## Co2NiCu (#156), (11-20)-oriented surface, 7.4 Å thick film
HSE06 results
remark: doubtful
spin polarisation near the Fermi level: 17.17 %